Simulation summary

According to r²SCAN+rVV10, PdTe2 (space group Pnma) has an average QTAIM atomic volume of Pd of 18.6 Å³ and an average QTAIM atomic volume of Te of 28.0 Å³.
According to r²SCAN+U, Ba4LuMn3O12 (space group R-3m) has an average QTAIM atomic volume of Ba of 22.3 Å³, an average QTAIM atomic volume of Lu of 11.0 Å³, an average QTAIM atomic volume of Mn of 6.5 Å³ and an average QTAIM atomic volume of O of 12.8 Å³.
At the DFT (r2SCAN) level, Ce2PdGa10 (space group I4/mmm) shows an average QTAIM atomic volume of Ce of 22.5 Å³, an average QTAIM atomic volume of Pd of 19.7 Å³ and an average QTAIM atomic volume of Ga of 18.6 Å³.
According to r²SCAN+rVV10, Cd3PCl3 (space group Pnma) has an average QTAIM atomic volume of Cd of 20.5 Å³, an average QTAIM atomic volume of P of 27.2 Å³ and an average QTAIM atomic volume of Cl of 29.8 Å³.
According to DFT (r2SCAN), Na4EuGe2S6 (space group C2) has an average QTAIM atomic volume of Na of 9.6 Å³, an average QTAIM atomic volume of Eu of 20.9 Å³, an average QTAIM atomic volume of Ge of 14.5 Å³ and an average QTAIM atomic volume of S of 34.6 Å³.
At the r²SCAN+rVV10 level, Sr3SnSe4 (space group Pmm2) shows an average QTAIM atomic volume of Sr of 19.4 Å³, an average QTAIM atomic volume of Sn of 25.8 Å³ and an average QTAIM atomic volume of Se of 38.7 Å³.
According to DFT (r2SCAN), AgIn5S8 (space group F-43m) has an average QTAIM atomic volume of Ag of 22.6 Å³, an average QTAIM atomic volume of In of 16.2 Å³ and an average QTAIM atomic volume of S of 27.3 Å³.
According to DFT (r2SCAN), CaAu11Ga (space group C2/m) has an average QTAIM atomic volume of Ca of 14.3 Å³, an average QTAIM atomic volume of Au of 19.9 Å³ and an average QTAIM atomic volume of Ga of 12.2 Å³.
According to DFT (r2SCAN), Y2CuGe (space group Amm2) has an average QTAIM atomic volume of Y of 17.2 Å³, an average QTAIM atomic volume of Cu of 25.9 Å³ and an average QTAIM atomic volume of Ge of 29.9 Å³.
At the r²SCAN+rVV10 level, BaSb2S4 (space group P21/c) shows an average QTAIM atomic volume of Ba of 26.5 Å³, an average QTAIM atomic volume of Sb of 22.4 Å³ and an average QTAIM atomic volume of S of 28.6 Å³.
According to DFT (r2SCAN), La4Sn2O (space group I4/mmm) has an average QTAIM atomic volume of La of 25.9 Å³, an average QTAIM atomic volume of Sn of 46.5 Å³ and an average QTAIM atomic volume of O of 13.8 Å³.
According to r²SCAN+rVV10, Tl2TiI2Br4 (space group I4/mmm) has an average QTAIM atomic volume of Tl of 32.1 Å³, an average QTAIM atomic volume of Ti of 9.4 Å³, an average QTAIM atomic volume of I of 41.0 Å³ and an average QTAIM atomic volume of Br of 33.9 Å³.
At the r²SCAN+rVV10 level, Na2Cu2NpTe4 (space group P-1) shows an average QTAIM atomic volume of Na of 10.6 Å³, an average QTAIM atomic volume of Cu of 15.6 Å³, an average QTAIM atomic volume of Np of 21.6 Å³ and an average QTAIM atomic volume of Te of 42.4 Å³.
According to r²SCAN+rVV10, SrCa8Sb6 (space group R-3) has an average QTAIM atomic volume of Sr of 21.5 Å³, an average QTAIM atomic volume of Ca of 16.6 Å³ and an average QTAIM atomic volume of Sb of 60.1 Å³.
At the r²SCAN+U level, KNiIrF6 (space group Imma) shows an average QTAIM atomic volume of K of 23.2 Å³, an average QTAIM atomic volume of Ni of 8.6 Å³, an average QTAIM atomic volume of Ir of 14.4 Å³ and an average QTAIM atomic volume of F of 14.1 Å³.
According to DFT (r2SCAN), BaCa2Ag2 (space group P21/m) has an average QTAIM atomic volume of Ba of 35.1 Å³, an average QTAIM atomic volume of Ca of 18.8 Å³ and an average QTAIM atomic volume of Ag of 48.5 Å³.